DFT results

## Sr2ZnN2 (I4/mmm), +1.5% biaxial strain in the (001) plane
TASK results
electron effective mass m*: 0.59 m_0

## CaMg2Sb2 (P-3m1)
PBEsol+D3 results
electron effective mass m*: 0.30 m_0